Computed values

MgCu2As2 (I4/mmm, tetragonal) / r2SCAN / number of electrons in occupied 3d states per Cu atom: 9.7 / mean energy of the filled copper 3d states measured from the Fermi level: -3.36 eV / number of electrons in occupied 4s states per As atom: 1.8 / mean energy of the filled arsenic 4s states measured from the Fermi level: -11.32 eV / number of electrons in occupied 4p states per As atom: 4.2 / mean energy of the filled arsenic 4p states measured from the Fermi level: -3.86 eV
(001) Na4UO5 surface (I4/m, tetragonal), film thickness 9.2 Å / PBEsol+U (remark: doubtful: it includes the strain energy of another functional's geometry) / surface energy per unit area: 0.57 J/m2
Be4CdTe5 (I-4m2), -0.8% uniaxial strain along [001] / GFN1-xTB (tight binding) / total energy per atom referenced to zero strain: 0.398 meV/atom / σ (uniaxial, tension positive): -0.672 GPa
4H-SiC (P63mc, hexagonal), complex of antisite Si on the C sublattice and S at the C position / r2SCAN / binding energy Eb ((S_C-Si_C)^•• formed from S_C^•• + Si_C^×, isolated defects minus complex): -0.02 eV / binding energy Eb ((S_C-Si_C)^• formed from S_C^• + Si_C^×, isolated defects minus complex): -0.03 eV / binding energy Eb ((S_C-Si_C)^× formed from S_C^× + Si_C^×, isolated defects minus complex): -0.02 eV
ScCuSi (P21/m, monoclinic) / r2SCAN / DOS(EF): 0.13 per eV per atom
NaPuWO4(SeO4) (I-4, tetragonal) / r2SCAN+U / number of electrons in occupied 4p states per Se atom: 1.4 / barycentre of the filled part of the Se 4p band referenced to the valence band edge Ev: -8.05 eV / number of electrons in occupied 2p states per O atom: 4.8 / barycentre of the filled part of the O 2p band referenced to the valence band edge Ev: -4.49 eV
LaPtAgAl2 (P4/nmm, tetragonal) / r2SCAN / electron-phonon resistivity at 300 K: 35.0 μΩ-cm
Y3Pt2Ga4 (C2/m, monoclinic) / r2SCAN / cell volume per atom: 20.0 Å3/atom
Pb4SnS2Se3 (R-3m, rhombohedral) / r2SCAN / calculated energy band gap: 0.42 eV
monolayer PdSe2 on Ga(010) / r2SCAN+rVV10 (remark: the sheet didn't stay whole) / unrelaxed W_sep: 2.213 J/m2 / interfacial spacing: 1.906 Å / contact work function: 4.803 eV / VL shift on addition of the two-dimensional layer: 0.291 eV
MgCuAg2 (Fm-3m, cubic) / r2SCAN / imaginary part of the dielectric constant due to interband transitions at 3 eV: 5.4 / imaginary part of the dielectric constant due to interband transitions at 5 eV: 3.3
AlAsO4 (C2221, orthorhombic) / r2SCAN / elastic tensor component C11: 35.9 GPa / elastic tensor component C12: 8.7 GPa / elastic tensor component C13: 1.8 GPa / elastic tensor component C22: 37.3 GPa / elastic tensor component C23: 2.5 GPa / elastic tensor component C33: 36.6 GPa
SmHS (P-6m2, hexagonal) / r2SCAN / average QTAIM charge of Sm: 1.87 e / average QTAIM charge of H: -0.59 e / average QTAIM charge of S: -1.28 e
MgGa8 (I4/mmm, tetragonal) / r2SCAN / R(450 nm): 92 % / R(550 nm): 92 % / R(633 nm): 91 % / R(650 nm): 91 %
PbZrO4 (P2/c) / HSEsol / calculated energy band gap: 3.57 eV
AlSb/Al0.125Ga0.875As0.1875Sb0.8125 on AlSb(001) / HSE06 + spin-orbit coupling / Ec(Al0.125Ga0.875As0.1875Sb0.8125) - Ec(AlSb): -0.703 eV / Ev(AlSb) - Ev(Al0.125Ga0.875As0.1875Sb0.8125): -0.419 eV / calculated energy gap of AlSb: 1.543 eV / calculated energy gap of Al0.125Ga0.875As0.1875Sb0.8125: 0.421 eV
Sr2VN3 (C2/c, monoclinic), Si at the vanadium position, growth conditions giving the lowest defect formation energy / r2SCAN with HSE06 band edges (remark: further charges may be stable) / defect formation energy at the valence band maximum (q = +1): 1.36 eV / defect formation energy at the valence band maximum (q = -1): 1.41 eV
CaGaSi (P63/mmc, hexagonal) / r2SCAN / ε′(633 nm): 12 / imaginary part of the relative permittivity at 633 nm: 7.3
Zr6GaSn2 (P-62m, hexagonal) / r2SCAN / imaginary part of the dielectric constant due to interband transitions at 3 eV: 17 / imaginary part of the dielectric constant due to interband transitions at 5 eV: 7.1
RbLiNpSe3 (Cmcm) / r2SCAN+rVV10 / cell volume per atom: 27.9 Å3/atom
IrTa(PO4)3 (P1, triclinic) / r2SCAN and HSE06 (remark: signs depend on the cell's orientation) / piezoelectric coefficient e21: 0.21 C/m2 / piezoelectric coefficient e22: -0.21 C/m2 / piezoelectric coefficient e23: -0.03 C/m2 / piezoelectric coefficient e24: -0.24 C/m2 / piezoelectric coefficient e25: 0.01 C/m2 / piezoelectric coefficient e26: -0.02 C/m2
EuAl2Se2S2 (Cccm, orthorhombic) / r2SCAN+rVV10 / dNN(Al–S): 2.25 Å / dNN(Al–Se): 2.40 Å / dNN(Eu–S): 3.14 Å
Nb4Fe4Si7 (I4/mmm) / r2SCAN / unscreened plasma frequency: 2.15 eV / rms electron group velocity at EF: 2.16 ×10⁵ m/s / resistivity–mean free path product (ρλ): 25.3 ×10⁻¹⁶ Ω m² / minimum plasma frequency: 2.04 eV / maximum plasma frequency: 2.36 eV / figure of merit ρλ along the optimal transport axis: 22.6 ×10⁻¹⁶ Ω m²
TlCdTeBr (P3m1) / r2SCAN+rVV10 / cell volume per atom: 35.6 Å3/atom